Q: What does r2SCAN meta-GGA give for CaGe2Ni4 (P4_2/mnm, No. 136)?
A: The ωp is 3.48 eV, the Fermi-surface rms average of vF is 3.35 ×10⁵ m/s, the product of resistivity and mean free path is 15.4 ×10⁻¹⁶ Ω m², the minimum unscreened plasma frequency is 2.67 eV, the largest principal value of ωp is 4.69 eV and the resistivity × MFP along the best axis is 9.17 ×10⁻¹⁶ Ω m².

Task: estimate the r2SCAN meta-GGA result for Ni8Rh2Ru (C2/m, No. 12).
Answer: ωp 4.02 eV, Fermi-surface rms average of vF 2.66 ×10⁵ m/s, product of resistivity and mean free path 10.1 ×10⁻¹⁶ Ω m², minimum unscreened plasma frequency 3.87 eV, largest principal value of ωp 4.21 eV and resistivity × MFP along the best axis 9.04 ×10⁻¹⁶ Ω m²

Task: estimate the r2SCAN meta-GGA result for Ga6SnZn (P-1, No. 2).
Answer: ωp 9.41 eV, Fermi-surface rms average of vF 14.0 ×10⁵ m/s, product of resistivity and mean free path 8.13 ×10⁻¹⁶ Ω m², minimum unscreened plasma frequency 8.26 eV, largest principal value of ωp 10.26 eV and resistivity × MFP along the best axis 6.95 ×10⁻¹⁶ Ω m²

Q: What does r2SCAN meta-GGA give for Co2InZr (Fm-3m, No. 225)?
A: The ωp is 3.72 eV, the Fermi-surface rms average of vF is 5.48 ×10⁵ m/s and the product of resistivity and mean free path is 20.0 ×10⁻¹⁶ Ω m².

Q: What does r2SCAN meta-GGA give for Dy5P12Ru19 (P-62m, No. 189)?
A: The ωp is 2.04 eV, the Fermi-surface rms average of vF is 2.40 ×10⁵ m/s, the product of resistivity and mean free path is 30.2 ×10⁻¹⁶ Ω m², the minimum unscreened plasma frequency is 1.29 eV, the largest principal value of ωp is 3.02 eV and the resistivity × MFP along the best axis is 14.0 ×10⁻¹⁶ Ω m².

Task: estimate the r2SCAN meta-GGA result for Ge3InPt4Sr2 (P-4m2, No. 115).
Answer: ωp 4.48 eV, Fermi-surface rms average of vF 5.63 ×10⁵ m/s, product of resistivity and mean free path 14.3 ×10⁻¹⁶ Ω m², minimum unscreened plasma frequency 3.24 eV, largest principal value of ωp 4.99 eV and resistivity × MFP along the best axis 11.3 ×10⁻¹⁶ Ω m²

Task: estimate the r2SCAN meta-GGA result for Li2O3Ru (C2/m, No. 12).
Answer: ωp 0.29 eV, Fermi-surface rms average of vF 1.32 ×10⁵ m/s, product of resistivity and mean free path 806 ×10⁻¹⁶ Ω m², minimum unscreened plasma frequency 0.03 eV, largest principal value of ωp 0.46 eV and resistivity × MFP along the best axis 347 ×10⁻¹⁶ Ω m²

Q: What does r2SCAN meta-GGA give for Cu2Ge2Np (I4/mmm, No. 139)?
A: The ωp is 3.78 eV, the Fermi-surface rms average of vF is 6.00 ×10⁵ m/s, the product of resistivity and mean free path is 21.5 ×10⁻¹⁶ Ω m², the minimum unscreened plasma frequency is 3.45 eV, the largest principal value of ωp is 3.93 eV and the resistivity × MFP along the best axis is 20.9 ×10⁻¹⁶ Ω m².

Q: What does r2SCAN meta-GGA give for ordered Zr0.5Ti0.5Rh (Cmcm, No. 63)?
A: The ωp is 3.30 eV, the Fermi-surface rms average of vF is 3.72 ×10⁵ m/s, the product of resistivity and mean free path is 18.6 ×10⁻¹⁶ Ω m², the minimum unscreened plasma frequency is 1.93 eV, the largest principal value of ωp is 4.34 eV and the resistivity × MFP along the best axis is 10.8 ×10⁻¹⁶ Ω m².

Q: What does r2SCAN meta-GGA give for Gd3N2S (P-3m1)?
A: The ωp is 3.75 eV, the Fermi-surface rms average of vF is 7.03 ×10⁵ m/s, the product of resistivity and mean free path is 24.9 ×10⁻¹⁶ Ω m², the minimum unscreened plasma frequency is 1.76 eV, the largest principal value of ωp is 4.42 eV and the resistivity × MFP along the best axis is 18.1 ×10⁻¹⁶ Ω m².

Task: estimate the r2SCAN+rVV10 result for SmTe2 (P4/nmm).
Answer: ωp 4.91 eV, Fermi-surface rms average of vF 12.8 ×10⁵ m/s, product of resistivity and mean free path 27.3 ×10⁻¹⁶ Ω m², minimum unscreened plasma frequency 0.47 eV, largest principal value of ωp 6.01 eV and resistivity × MFP along the best axis 18.3 ×10⁻¹⁶ Ω m²

Task: estimate the r2SCAN meta-GGA result for Y3Pd2Al9 (Immm).
Answer: ωp 2.98 eV, Fermi-surface rms average of vF 4.61 ×10⁵ m/s, product of resistivity and mean free path 28.4 ×10⁻¹⁶ Ω m², minimum unscreened plasma frequency 2.49 eV, largest principal value of ωp 3.27 eV and resistivity × MFP along the best axis 20.9 ×10⁻¹⁶ Ω m²

Q: What does r2SCAN+rVV10 give for Ag3HfS4 (P-43m)?
A: The ωp is 1.93 eV, the Fermi-surface rms average of vF is 2.42 ×10⁵ m/s and the product of resistivity and mean free path is 32.9 ×10⁻¹⁶ Ω m².

Task: estimate the r2SCAN meta-GGA result for AgAl3In4Sr2 (P-4m2, No. 115).
Answer: ωp 4.17 eV, Fermi-surface rms average of vF 7.53 ×10⁵ m/s, product of resistivity and mean free path 22.6 ×10⁻¹⁶ Ω m², minimum unscreened plasma frequency 2.21 eV, largest principal value of ωp 4.86 eV and resistivity × MFP along the best axis 17.1 ×10⁻¹⁶ Ω m²

Task: estimate the r2SCAN meta-GGA result for CuGa8Mg2 (P4/mmm, No. 123).
Answer: ωp 8.14 eV, Fermi-surface rms average of vF 11.4 ×10⁵ m/s, product of resistivity and mean free path 8.91 ×10⁻¹⁶ Ω m², minimum unscreened plasma frequency 7.57 eV, largest principal value of ωp 8.40 eV and resistivity × MFP along the best axis 8.54 ×10⁻¹⁶ Ω m²

Task: estimate the r2SCAN meta-GGA result for ordered Mg3In0.5Ga1.5 (P2_1/m, No. 11).
Answer: ωp 5.92 eV, Fermi-surface rms average of vF 8.72 ×10⁵ m/s, product of resistivity and mean free path 13.0 ×10⁻¹⁶ Ω m², minimum unscreened plasma frequency 5.42 eV, largest principal value of ωp 6.31 eV and resistivity × MFP along the best axis 11.8 ×10⁻¹⁶ Ω m²

Q: What does r2SCAN meta-GGA give for CuLa6Rh3 (P2_1/m, No. 11)?
A: The ωp is 1.65 eV, the Fermi-surface rms average of vF is 2.38 ×10⁵ m/s, the product of resistivity and mean free path is 47.0 ×10⁻¹⁶ Ω m², the minimum unscreened plasma frequency is 1.54 eV, the largest principal value of ωp is 1.82 eV and the resistivity × MFP along the best axis is 41.9 ×10⁻¹⁶ Ω m².

Q: What does r2SCAN meta-GGA give for V5MoCr4 (P4/mmm)?
A: The ωp is 5.07 eV, the Fermi-surface rms average of vF is 3.82 ×10⁵ m/s, the product of resistivity and mean free path is 7.88 ×10⁻¹⁶ Ω m², the minimum unscreened plasma frequency is 2.88 eV, the largest principal value of ωp is 5.87 eV and the resistivity × MFP along the best axis is 5.84 ×10⁻¹⁶ Ω m².

Q: What does r2SCAN meta-GGA give for CuSnSr (Imm2, No. 44)?
A: The ωp is 2.66 eV, the Fermi-surface rms average of vF is 4.25 ×10⁵ m/s, the product of resistivity and mean free path is 31.9 ×10⁻¹⁶ Ω m², the minimum unscreened plasma frequency is 1.64 eV, the largest principal value of ωp is 3.66 eV and the resistivity × MFP along the best axis is 16.5 ×10⁻¹⁶ Ω m².

Task: estimate the r2SCAN meta-GGA result for In3La2Zn5 (Ibam, No. 72).
Answer: ωp 4.00 eV, Fermi-surface rms average of vF 6.58 ×10⁵ m/s, product of resistivity and mean free path 21.7 ×10⁻¹⁶ Ω m², minimum unscreened plasma frequency 3.71 eV, largest principal value of ωp 4.28 eV and resistivity × MFP along the best axis 19.3 ×10⁻¹⁶ Ω m²

Task: estimate the r2SCAN meta-GGA result for Au12CuZn7 (R-3, No. 148).
Answer: ωp 5.73 eV, Fermi-surface rms average of vF 9.02 ×10⁵ m/s, product of resistivity and mean free path 14.2 ×10⁻¹⁶ Ω m², minimum unscreened plasma frequency 4.92 eV, largest principal value of ωp 6.09 eV and resistivity × MFP along the best axis 12.8 ×10⁻¹⁶ Ω m²

Q: What does r2SCAN meta-GGA give for Cr3GeN (P-42_1m, No. 113)?
A: The ωp is 2.05 eV, the Fermi-surface rms average of vF is 2.07 ×10⁵ m/s, the product of resistivity and mean free path is 26.4 ×10⁻¹⁶ Ω m², the minimum unscreened plasma frequency is 1.48 eV, the largest principal value of ωp is 2.29 eV and the resistivity × MFP along the best axis is 22.1 ×10⁻¹⁶ Ω m².

Task: estimate the r2SCAN meta-GGA result for Mg2AgAu5 (Pbam).
Answer: ωp 7.22 eV, Fermi-surface rms average of vF 11.0 ×10⁵ m/s, product of resistivity and mean free path 10.8 ×10⁻¹⁶ Ω m², minimum unscreened plasma frequency 7.12 eV, largest principal value of ωp 7.38 eV and resistivity × MFP along the best axis 10.4 ×10⁻¹⁶ Ω m²

Task: estimate the r2SCAN meta-GGA result for AuRh2Si4 (R-3m, No. 166).
Answer: ωp 6.34 eV, Fermi-surface rms average of vF 8.68 ×10⁵ m/s, product of resistivity and mean free path 10.9 ×10⁻¹⁶ Ω m², minimum unscreened plasma frequency 4.35 eV, largest principal value of ωp 7.12 eV and resistivity × MFP along the best axis 8.71 ×10⁻¹⁶ Ω m²